DFT results

When NpScBa2Se6 (space group P21/c) is calculated with r2SCAN+rVV10, the volume of the unit cell is 582.0 Å³ and the number of atoms in the cell is 20.
We ran PET-OMat-S (machine-learned potential) on CoMnHfGe (space group F-43m) and found that its volume of the unit cell is 216.1 Å³ and its number of atoms in the cell is 16.
We ran r2SCAN+U on Mn2CuF6 (space group Pca21) and found that its volume of the unit cell is 412.2 Å³, its number of atoms in the cell is 36 and its volume per atom is 11.45 Å³.
When WTaAuTe5 (space group P63mc) is calculated with r2SCAN+rVV10, the volume of the unit cell (16 atoms) is 423.2 Å³.
When GaCdCuS3 (space group Cm) is calculated with HSE06, the volume of the unit cell (Z = 4) is 504.5 Å³.
We ran PET-MAD-S 1.6 (machine-learned potential) on MoTi (space group Cmmm) and found that its volume of the unit cell (4 atoms) is 63.95 Å³.
We ran MS2 on Cs2W3O12Te (space group P63) and found that its volume of the unit cell (Z = 2) is 584.6 Å³ and its volume per atom is 16.24 Å³.
We ran r²SCAN on Rh4MoV2LiSb4 (space group P-42m) and found that its volume of the unit cell is 223.6 Å³ and its number of formula units Z is 1.
When Pt8Sc (space group I4/mmm) is calculated with r²SCAN, the volume of the unit cell is 278.6 Å³, the number of formula units Z is 2 and the volume per atom is 15.48 Å³.
When MoTaLaKO6 (space group F-43m) is calculated with r²SCAN, the volume of the unit cell (40 atoms) is 519.2 Å³.
We ran MACE-MPA-0 (machine-learned potential) on GaPdMg (space group I4mm) and found that its volume of the unit cell (Z = 2) is 97.99 Å³.
We ran PBEsol on Ge9C (space group Cm) and found that its volume of the unit cell (Z = 2) is 404.9 Å³.
When Sr11Os4O24 (space group I41/a) is calculated with r²SCAN, the volume of the unit cell is 2192 Å³ and the number of formula units Z is 4.
We ran PET-MAD-S 1.6 (machine-learned potential) on GeSi2O6 (space group C222) and found that its volume of the unit cell (Z = 2) is 261.3 Å³ and its volume per atom is 14.52 Å³.
When ordered Ba0.75Sr0.25O (space group P63/mmc) is calculated with r²SCAN, the volume of the unit cell (16 atoms) is 379.7 Å³ and the volume per atom is 23.73 Å³.
We ran r2SCAN+rVV10 on BiSbF (space group C2/m) and found that its volume of the unit cell (156 atoms) is 3803 Å³ and its volume per atom is 24.38 Å³.